{"formula": "thallium(I) acetylacetonate", "sg": "Iba2", "xc": "r²SCAN+rVV10", "elastic stiffness constant C44 [GPa]": 0.0, "elastic stiffness constant C55 [GPa]": 19.3, "elastic stiffness constant C66 [GPa]": 8.0}
{"formula": "CsF(100) grown on P₂O₅(100)", "xc": "r²SCAN+rVV10", "work of separation per unit area [J/m^2]": 0.10, "shortest interfacial contact distance [Å]": 3.03, "interface dipole barrier [eV]": -0.05}